Simulation summary

monoclinic Mg(H2PO4)2·2H2O (#14) was studied in r2SCAN+rVV10, where its electron affinity E_EA of the free-standing monolayer equals 1.03 eV, its geometric thickness of one layer (without vdW radii) equals 4.98 Å, its bulk interlayer spacing equals 4.34 Å and its minimum interlayer atom–atom distance equals 1.65 Å.
Within DFT (r2SCAN), orthorhombic ScSn2Y3 (#72) is found to have a net spin magnetisation including spin-orbit coupling of 0.12 μB per formula unit.
monoclinic AgTe (#12) was studied in r2SCAN+rVV10, where its C44 equals 4.4 GPa, its C55 equals 17.8 GPa, its C66 equals 10.4 GPa, its C15 equals -6.0 GPa, its C25 equals 1.1 GPa and its C35 equals 0.6 GPa.
Within DFT (r2SCAN), Rb2MnH5 (P4/mmm) (at 300 K) is found to have a median group velocity of heat-carrying phonons of 1.7 km s⁻¹.